We ran derived from the RPA on the spins' coupling (on r2SCAN+U's orbitals) on Ga2Mo4O9 (space group P-3) and found that its lead of the best antiparallel order over parallel spins by the RPA is 491 meV per magnetic atom.
We ran derived from the RPA on the spins' coupling (on r2SCAN+U's orbitals) on potassium nickel phosphate (space group Pna21) (remark: too small to rank the orders) and found that its lead of the best antiparallel order over parallel spins by the RPA is 4.5 meV per magnetic atom.